Simulation summary

Calculations on Mg4AgAu3Sb4 [P-43m, no. 215] with PBEsol yield a cell volume (12 atoms) of 269.1 Å³ and a volume per atom of 22.43 Å³.

With r²SCAN, we obtain for Dy2OS2 [Pnma] a cell volume of 397.2 Å³, a number of atoms in the cell of 20 and a volume per atom of 19.86 Å³.

Calculations on ReMoS4 [Amm2, no. 38] with HSE06+D3(BJ) yield a cell volume (12 atoms) of 201.2 Å³ and a volume per atom of 16.76 Å³.

Calculations on Ba2CeZnS5 [Cmc2_1, no. 36] with r2SCAN+rVV10 yield a cell volume of 938.5 Å³ and a number of formula units Z of 4.